Calculated properties

Ba7In3O2 in Cmmm by DFT (r2SCAN) => percent change of axes for 1 percent of volume (a) 0.30, percent change of axes for 1 percent of volume (b) 0.37, percent change of axes for 1 percent of volume (c) 0.32
Bi1 In1 Te1 in Pnma, orthorhombic by r2SCAN+rVV10 => percent change of axes for 1 percent of volume (a) 0.05, percent change of axes for 1 percent of volume (b) 0.00, percent change of axes for 1 percent of volume (c) 0.94
Se1 Sn3 Zr5 in P6₃/mcm, hexagonal by DFT (r2SCAN) => percent change of axes for 1 percent of volume (a) 0.30, percent change of axes for 1 percent of volume (c) 0.41
Au1 Ca1 Mg2 in Cmcm, orthorhombic by DFT (r2SCAN) => percent change of axes for 1 percent of volume (a) 0.29, percent change of axes for 1 percent of volume (b) 0.39, percent change of axes for 1 percent of volume (c) 0.31
B4 Ir3 Sc1 in P6₃/m, hexagonal by DFT (r2SCAN) => percent change of axes for 1 percent of volume (a) 0.36, percent change of axes for 1 percent of volume (c) 0.28
Mg2Si2As3P in C2 by DFT (r2SCAN) => percent change of axes for 1 percent of volume (a) 0.44, percent change of axes for 1 percent of volume (b) 0.24, percent change of axes for 1 percent of volume (c) 0.26
monoclinic NiP₂ in C2/c, monoclinic by DFT (r2SCAN) => percent change of axes for 1 percent of volume (a) 0.64, percent change of axes for 1 percent of volume (b) 0.12, percent change of axes for 1 percent of volume (c) 0.16
B3 K1 O6 Zn1 in P1̄, triclinic by DFT (r2SCAN) => percent change of axes for 1 percent of volume (a) 0.70, percent change of axes for 1 percent of volume (b) -0.08, percent change of axes for 1 percent of volume (c) 0.04
Mn(H₂PO₄)₂·2H₂O in P2₁/c, monoclinic by r2SCAN+U+rVV10 => percent change of axes for 1 percent of volume (a) 0.51, percent change of axes for 1 percent of volume (b) 0.09, percent change of axes for 1 percent of volume (c) 0.14
Sr3Al3TaSi2O14 in P321 by DFT (r2SCAN) => percent change of axes for 1 percent of volume (a) 0.39, percent change of axes for 1 percent of volume (c) 0.23